Simulation summary

Task: estimate the PET-OMat-S (machine-learned potential) result for tetragonal CoFe2Mn [P4mm].
Answer: unit cell volume (Z = 1) 45.53 Å³

Q: What does r2SCAN+rVV10 give for rhombohedral Al12Cd11CaAs12S12 [R3m]?
A: The conventional cell volume (hexagonal axes) is 3325 Å³ and the number of formula units Z is 3.

Task: estimate the r2SCAN result for rhombohedral Al4GaP4As [R3m].
Answer: volume of the unit cell (hexagonal axes) 626.8 Å³ and number of atoms in the cell 30

Task: estimate the r2SCAN+D3(BJ) result for monoclinic GaSe [C2/m] (remark: doubtful).
Answer: unit-cell volume 200.8 Å³ and number of formula units Z 4

Task: estimate the PBEsol result for tetragonal Al6PtNiRh4 [I4/mmm].
Answer: conventional cell volume 315.6 Å³ and number of formula units Z 2

Q: What does r2SCAN give for Rb2RaF4 [Pbam]?
A: The volume of the unit cell is 313.2 Å³ and the number of atoms in the cell is 14.

Task: estimate the rev-vdW-DF2 result for orthorhombic AlBNAs [Amm2].
Answer: unit-cell volume 132.0 Å³ and number of formula units Z 2

Q: What does r2SCAN+rVV10 give for AlB5N3Sb3 [Amm2]?
A: The cell volume V (24 atoms) is 362.5 Å³.

Q: What does r2SCAN give for tetragonal AlNaSi2P4 [I-4]?
A: The unit cell volume is 329.1 Å³ and the number of atoms in the cell is 16.

Task: estimate the mBEEF result for rhombohedral Cu2LiSr [R-3m].
Answer: unit cell volume (hexagonal axes) 258.2 Å³ and number of atoms in the cell 12

Q: What does PBE give for rutile HfO2?
A: The volume of the conventional unit cell is 74.70 Å³, the number of formula units Z is 2 and the volume per atom is 12.45 Å³.

Q: What does LDA give for rhombohedral AlLaO3 [R-3]?
A: The volume of the conventional unit cell (hexagonal axes, 30 atoms) is 360.3 Å³ and the volume per atom is 12.01 Å³.

Q: What does rev-vdW-DF2 give for hexagonal Mo2PtSe2Te4 [P-6m2]?
A: The cell volume V (9 atoms) is 225.7 Å³ and the volume per atom is 25.08 Å³.

Q: What does r2SCAN+rVV10 give for cubic GaInCs2Br6 [Fm-3m]?
A: The cell volume V is 1389 Å³ and the number of formula units Z is 4.

Q: What does PET-MAD-S 1.6+D3(BJ) (machine-learned potential) give for W2MoS6 [P3m1]?
A: The unit cell volume (Z = 1) is 160.6 Å³ and the volume per atom is 17.84 Å³.

Task: estimate the r2SCAN result for AlB2-type LuB2.
Answer: unit cell volume (3 atoms) 33.33 Å³ and volume per atom 11.11 Å³

Q: What does PBEsol give for orthorhombic ZnCd2S2Se [Cmc21]?
A: The volume of the conventional unit cell is 573.1 Å³ and the number of atoms in the cell is 24.

Q: What does r2SCAN give for B20 OsSi?
A: The unit-cell volume (8 atoms) is 107.7 Å³.

Task: estimate the PBEsol result for trigonal Ga5InN6 [P3m1].
Answer: cell volume V (12 atoms) 144.3 Å³

Task: estimate the PBEsol result for Ta2Al [Fmmm].
Answer: unit cell volume (12 atoms) 203.4 Å³

Task: estimate the HSE06 result for trigonal Al8P4As3Sb [P3m1].
Answer: unit cell volume 358.5 Å³ and number of formula units Z 1

Q: What does HSE06 give for triclinic AuLu16Li15O32 [P1]?
A: The unit cell volume (Z = 1) is 791.7 Å³.

Q: What does PBEsol give for trigonal ZnPbSSe [P3m1]?
A: The volume of the conventional unit cell is 107.7 Å³ and the number of atoms in the cell is 4.

Task: estimate the r2SCAN result for monoclinic Pd3NiTi4Hf4 [Pm].
Answer: conventional cell volume (12 atoms) 214.2 Å³

Task: estimate the GFN1-xTB (tight binding) result for trigonal Ga2PAs [P3m1].
Answer: volume of the conventional unit cell (4 atoms) 92.70 Å³

Task: estimate the HSE06 result for monoclinic TlLa2NaSe3S [Pm].
Answer: unit cell volume (Z = 1) 241.2 Å³ and volume per atom 30.15 Å³

Task: estimate the PBE+D3(BJ) result for Cd4S3Se [P3m1].
Answer: unit cell volume 205.2 Å³ and number of formula units Z 1

Task: estimate the PBEsol result for ScZr4TiPb4 [P4/m].
Answer: volume of the unit cell 228.8 Å³ and number of atoms in the cell 10

Q: What does PBEsol give for monoclinic PbTl2Br4 [C2/m]?
A: The volume of the unit cell is 486.5 Å³ and the number of atoms in the cell is 14.

Task: estimate the PBEsol result for trigonal Al4In2As3P3 [P3m1].
Answer: cell volume V 279.2 Å³, number of formula units Z 1 and volume per atom 23.27 Å³

Task: estimate the r2SCAN result for hexagonal PtThGe [P63/mmc].
Answer: cell volume V (Z = 2) 131.2 Å³ and volume per atom 21.86 Å³

Q: What does PBE+D4 give for zinc blende MgTe?
A: The unit cell volume (8 atoms) is 271.2 Å³ and the volume per atom is 33.90 Å³.